optB88-vdW predicts that Bi2TeCl (R-3m) has a density of 6.97 g/cm³ and a states at Fermi level of 0.07 per eV per atom.